Simulation summary

According to PET-OMAD-S (machine-learned potential), Pt₂CuAl (space group Cmmm) has a shear modulus (Hill average) of 77.40 GPa, a Young's modulus (Hill average) of 205.5 GPa, an energy relative to the P4/mmm structure of 38.05 meV/atom, a Poisson's ratio (Hill average) of 0.327, a longitudinal speed of sound in a polycrystal of 4.537 km/s and a transverse speed of sound in a polycrystal of 2.299 km/s.
According to PET-MAD-S 1.6 (machine-learned potential), Ca₃La₃As₂PS₃ (space group Cm) has a shear modulus (Hill average) of 37.16 GPa, a Young's modulus (Hill average) of 91.01 GPa, a Poisson's ratio (Hill average) of 0.225, a longitudinal speed of sound in a polycrystal of 4.964 km/s, a transverse speed of sound in a polycrystal of 2.958 km/s and an elastic Debye temperature of 326.9 K.
According to SevenNet-0 (machine-learned potential), Mg₃GaN₃ (space group P4/mmm) has a shear modulus (Hill average) of 47.60 GPa, a Young's modulus (Hill average) of 125.6 GPa, an elastic constant C11 of 246.2 GPa, an elastic constant C12 of 76.78 GPa, an elastic constant C13 of 48.20 GPa and an elastic constant C33 of 213.9 GPa.
According to PET-OMat-S (machine-learned potential), CoPd₅Si₃ (space group I4̄m2) has a shear modulus (Hill average) of 49.82 GPa, a Young's modulus (Hill average) of 135.2 GPa, an elastic constant C11 of 222.7 GPa, an elastic constant C12 of 133.4 GPa, an elastic constant C13 of 115.1 GPa and an elastic constant C33 of 239.4 GPa.
At the r2SCAN meta-GGA level, Rb2CdGeTe4 (space group I-42m) shows a shear modulus (Hill average) of 9.63 GPa, a Young's modulus (Hill average) of 24.50 GPa, an elastic constant C11 of 29.66 GPa, an elastic constant C12 of 10.97 GPa and an elastic constant C13 of 8.07 GPa.
At the MACE-MPA-0 (machine-learned potential) level, CoPtNi₄ (space group C2/m) shows a shear modulus (Hill average) of 100.2 GPa, a Young's modulus (Hill average) of 260.9 GPa, a Poisson's ratio (Hill average) of 0.301, a longitudinal speed of sound in a polycrystal of 5.552 km/s, a transverse speed of sound in a polycrystal of 2.961 km/s and an elastic Debye temperature of 432.2 K.
At the PET-OMat-S (machine-learned potential) level, VCoSiGe (space group P2₁/m) (2/2 superlattice) shows a shear modulus (Hill average) of 94.79 GPa, a Young's modulus (Hill average) of 236.0 GPa, a Poisson's ratio (Hill average) of 0.245, a longitudinal speed of sound in a polycrystal of 6.476 km/s, a transverse speed of sound in a polycrystal of 3.765 km/s and an elastic Debye temperature of 527.9 K.
According to PET-OMat-S (machine-learned potential), Ba2ZnPBi (space group Cmc21) has a shear modulus (Hill average) of 17.66 GPa, a Young's modulus (Hill average) of 44.78 GPa, a Poisson's ratio (Hill average) of 0.268, a longitudinal speed of sound in a polycrystal of 3.127 km/s, a transverse speed of sound in a polycrystal of 1.760 km/s and an elastic Debye temperature of 180.3 K.
At the PET-MAD-S 1.6 (machine-learned potential) level, SrAl₂S₄ (space group I422) shows a shear modulus (Hill average) of 25.78 GPa, a Young's modulus (Hill average) of 63.81 GPa, an elastic constant C11 of 62.05 GPa, an elastic constant C12 of 24.76 GPa, an elastic constant C13 of 18.88 GPa and an elastic constant C33 of 129.6 GPa.
At the MACE-MPA-0 (machine-learned potential) level, ZrRuCoIn (space group F4̄3m) shows a shear modulus (Hill average) of 71.29 GPa, a Young's modulus (Hill average) of 185.1 GPa, an elastic constant C11 of 225.8 GPa, an elastic constant C12 of 116.9 GPa, an elastic constant C44 of 85.33 GPa and a Poisson's ratio (Hill average) of 0.299.
At the PET-OMat-S (machine-learned potential) level, CaAuP (space group P-6m2) shows a shear modulus (Hill average) of 32.06 GPa, a Young's modulus (Hill average) of 83.51 GPa, an elastic constant C11 of 148.5 GPa, an elastic constant C12 of 74.05 GPa, an elastic constant C13 of 39.61 GPa and an elastic constant C33 of 78.80 GPa.
According to PET-OMAD-S (machine-learned potential), ZnInAl (space group P4/nmm) has a shear modulus (Hill average) of 23.19 GPa, a Young's modulus (Hill average) of 61.61 GPa, an elastic constant C11 of 88.27 GPa, an elastic constant C12 of 48.01 GPa, an elastic constant C13 of 41.88 GPa and an elastic constant C33 of 97.87 GPa.
At the PET-OMat-S (machine-learned potential) level, Ti3TaCoAl5 (space group P4mm) shows a shear modulus (Hill average) of 74.71 GPa, a Young's modulus (Hill average) of 186.8 GPa, an elastic constant C11 of 229.1 GPa, an elastic constant C12 of 53.98 GPa, an elastic constant C13 of 97.24 GPa and an elastic constant C33 of 168.7 GPa.
At the PET-OMAD-S (machine-learned potential) level, ordered CdSiAs₁.₅P₀.₅ (space group C2) shows a shear modulus (Hill average) of 32.90 GPa, a Young's modulus (Hill average) of 85.14 GPa, a highest zone-centre vibration of the computed cell of 448.2 cm⁻¹, an energy of mixing from CdSiP2 and CdSiAs2 in the I-42d structure of 1.725 meV/atom, a Poisson's ratio (Hill average) of 0.294 and a longitudinal speed of sound in a polycrystal of 4.823 km/s.
According to MACE-MPA-0 (machine-learned potential), ZrPd3Ge4 (space group Pm) (remark: doubtful: it relaxed to a cell whose proportions differ from the given one's by over 8%) has a shear modulus (Hill average) of 24.16 GPa, a Young's modulus (Hill average) of 67.43 GPa, a Poisson's ratio (Hill average) of 0.396, a longitudinal speed of sound in a polycrystal of 4.111 km/s, a transverse speed of sound in a polycrystal of 1.709 km/s and an elastic Debye temperature of 221.3 K.
At the MACE-MPA-0 (machine-learned potential) level, Ti₂Ag₂C (space group R3̄m) shows a shear modulus (Hill average) of 42.30 GPa, a Young's modulus (Hill average) of 111.8 GPa, an elastic constant C11 of 190.0 GPa, an elastic constant C12 of 71.77 GPa, an elastic constant C13 of 70.30 GPa and an elastic constant C33 of 141.2 GPa.
At the rigid-ion Morse (force field) level, MgNd₂TiO₆ (space group P2₁/c) shows a shear modulus (Hill average) of 73.02 GPa, a Young's modulus (Hill average) of 186.6 GPa, a Poisson's ratio (Hill average) of 0.277, a longitudinal speed of sound in a polycrystal of 6.203 km/s, a transverse speed of sound in a polycrystal of 3.443 km/s and an elastic Debye temperature of 494.5 K.
At the PET-MAD-S 1.6 (machine-learned potential) level, Ca2Cu2In (space group Immm) shows a shear modulus (Hill average) of 23.94 GPa, a Young's modulus (Hill average) of 62.22 GPa, a Poisson's ratio (Hill average) of 0.299, a longitudinal speed of sound in a polycrystal of 4.165 km/s, a transverse speed of sound in a polycrystal of 2.229 km/s and an elastic Debye temperature of 263.7 K.
According to PET-OMat-S+D3(BJ) (machine-learned potential), KCaCoH6 (space group F-43m) has a shear modulus (Hill average) of 21.15 GPa, a Young's modulus (Hill average) of 54.02 GPa, an elastic constant C11 of 72.68 GPa, an elastic constant C12 of 24.31 GPa, an elastic constant C44 of 19.34 GPa and a Poisson's ratio (Hill average) of 0.277.
According to MEAM (force field), V₈Co (space group I4/mmm) has a shear modulus (Hill average) of 54.12 GPa, a Young's modulus (Hill average) of 145.8 GPa, an elastic constant C11 of 234.4 GPa, an elastic constant C12 of 123.0 GPa, an elastic constant C13 of 120.1 GPa and an elastic constant C33 of 237.0 GPa.
According to r2SCAN meta-GGA, Pb₂MgSbBi (space group Cmc2₁) has a shear modulus (Hill average) of 15.11 GPa, a Young's modulus (Hill average) of 39.20 GPa, a Poisson's ratio (Hill average) of 0.297, a longitudinal speed of sound in a polycrystal of 2.576 km/s and a transverse speed of sound in a polycrystal of 1.383 km/s.
According to PET-OMat-S (machine-learned potential), ordered LaP₀.₅As₀.₅ (space group Fd3̄m) has a shear modulus (Hill average) of 38.27 GPa, a Young's modulus (Hill average) of 96.59 GPa, a highest zone-centre vibration of the computed cell of 243.8 cm⁻¹, an energy relative to the R-3m order of -0.018 meV/atom, a Poisson's ratio (Hill average) of 0.262 and a longitudinal speed of sound in a polycrystal of 4.623 km/s.
According to PET-OMat-S (machine-learned potential), Ba₃Y₂MoO₉ (space group P3̄m1) has a shear modulus (Hill average) of 64.29 GPa, a Young's modulus (Hill average) of 162.5 GPa, an elastic constant C11 of 198.4 GPa, an elastic constant C12 of 71.53 GPa, an elastic constant C13 of 73.68 GPa and an elastic constant C33 of 197.7 GPa.
At the SevenNet-0+D3(BJ) (machine-learned potential) level, Bi₂Sb₄SeTe₈ (space group C2/m) shows a shear modulus (Hill average) of 12.30 GPa, a Young's modulus (Hill average) of 33.67 GPa and a Poisson's ratio (Hill average) of 0.368.
According to PET-OMAD-S (machine-learned potential), InAu₂Bi (space group Amm2) has a shear modulus (Hill average) of 14.56 GPa, a Young's modulus (Hill average) of 41.24 GPa, a highest zone-centre vibration of the computed cell of 123.3 cm⁻¹, a Poisson's ratio (Hill average) of 0.416, a longitudinal speed of sound in a polycrystal of 2.745 km/s and a transverse speed of sound in a polycrystal of 1.040 km/s.
According to MACE-MPA-0 (machine-learned potential), Mo₂Fe₃Co (space group P6₃/mmc) has a shear modulus (Hill average) of 92.77 GPa, a Young's modulus (Hill average) of 241.3 GPa, an elastic constant C11 of 323.3 GPa, an elastic constant C12 of 116.8 GPa, an elastic constant C13 of 141.6 GPa and an elastic constant C33 of 378.9 GPa.
According to MACE-MPA-0 (machine-learned potential), ordered SrMo₂Si₀.₅Ge₁.₅C (space group I4mm) has a shear modulus (Hill average) of 58.93 GPa, a Young's modulus (Hill average) of 153.3 GPa, a highest zone-centre vibration of the computed cell of 566.7 cm⁻¹, an energy of mixing from SrMo2Si2C and SrMo2Ge2C in the P4/mmm structure of -1.534 meV/atom, a Poisson's ratio (Hill average) of 0.301 and a longitudinal speed of sound in a polycrystal of 5.566 km/s.
According to DFT (PBEsol), MgGeN₂ (space group Cm) has a shear modulus (Hill average) of 79.26 GPa, a Young's modulus (Hill average) of 202.9 GPa, a Poisson's ratio (Hill average) of 0.280, a longitudinal speed of sound in a polycrystal of 7.688 km/s and a transverse speed of sound in a polycrystal of 4.249 km/s.
According to MACE-MPA-0 (machine-learned potential), TiCo₂NiSi₅ (space group P3m1) has a shear modulus (Hill average) of 53.24 GPa, a Young's modulus (Hill average) of 144.2 GPa, an elastic constant C11 of 246.7 GPa, an elastic constant C12 of 121.7 GPa, an elastic constant C13 of 119.5 GPa and an elastic constant C33 of 267.5 GPa.
According to MACE-MPA-0 (machine-learned potential), VAu₃ (space group P6₃/mmc) (remark: not the ground state) has a shear modulus (Hill average) of 35.22 GPa, a Young's modulus (Hill average) of 97.02 GPa, an elastic constant C11 of 174.3 GPa, an elastic constant C12 of 114.9 GPa, an elastic constant C13 of 99.96 GPa and an elastic constant C33 of 209.4 GPa.
According to SevenNet-0 (machine-learned potential), CoCuInSb (space group P2/m) has a shear modulus (Hill average) of 26.89 GPa, a Young's modulus (Hill average) of 73.60 GPa, a Poisson's ratio (Hill average) of 0.369, a longitudinal speed of sound in a polycrystal of 3.962 km/s, a transverse speed of sound in a polycrystal of 1.808 km/s and an elastic Debye temperature of 231.0 K.
According to r2SCAN+D3(BJ), SnS2 (space group R-3m) has a shear modulus (Hill average) of 22.68 GPa, a Young's modulus (Hill average) of 56.19 GPa, an elastic constant C11 of 136.6 GPa, an elastic constant C12 of 33.51 GPa and an elastic constant C13 of 10.68 GPa.